1. Na$_3$Th$_2$NpN$_6$ (sodium thorium neptunium nitride) (C2/m, #12): r2SCAN cohesive energy E$_c$ 5.14 eV/atom, ρ 7.41 g/cc, E$_{form}$ (SOC) -1.149 eV/atom
2. Sr2LiO2Br (R-3m): AFQMC cohesive energy E$_c$ 4.516 eV/atom
3. Na$_4$Pa$_3$NpN$_8$ (sodium protactinium neptunium nitride) (R$\bar{3}$m, #166): r2SCAN cohesive energy E$_c$ 5.48 eV/atom, ρ 7.64 g/cc, E$_{form}$ (SOC) -1.373 eV/atom
4. Sr-Ca-Mg compound Sr$_2$Ca$_3$Mg$_2$ (Cmmm, #65): r2SCAN cohesive energy E$_c$ 1.90 eV/atom, ρ 2.02 g/cc
5. B2 Ba1 Mg1 O5 (No. 5): AFQMC cohesive energy E$_c$ 6.196 eV/atom
6. BaO$_2$ (barium peroxide) (Cmcm, #63): AFQMC cohesive energy E$_c$ 4.469 eV/atom
7. La-Y-Sc compound La$_6$Y$_5$Sc (Immm, #71): r2SCAN cohesive energy E$_c$ 3.96 eV/atom, ρ 5.31 g/cc
8. La-Au compound La$_2$Au (I4/mcm, #140): r2SCAN cohesive energy E$_c$ 4.34 eV/atom, ρ 8.35 g/cc, E$_{form}$ (SOC) -0.598 eV/atom
9. KAmSiSe$_4$ (P2$_1$, #4): r2SCAN+rVV10 cohesive energy E$_c$ 4.03 eV/atom, ρ 5.27 g/cc, E$_{form}$ (SOC) -1.295 eV/atom
10. Ba7SrAu3 (P3m1): r2SCAN+rVV10 cohesive energy E$_c$ 3.05 eV/atom, ρ 4.88 g/cc, E$_{form}$ (SOC) -0.416 eV/atom
11. MgBr$_6$ (magnesium bromide) (P$\bar{1}$, #2): r2SCAN+rVV10 cohesive energy E$_c$ 2.21 eV/atom, ρ 4.03 g/cc
12. Ba-La-Ir compound BaLa$_2$Ir (R3m, #160): r2SCAN cohesive energy E$_c$ 4.75 eV/atom, ρ 6.18 g/cc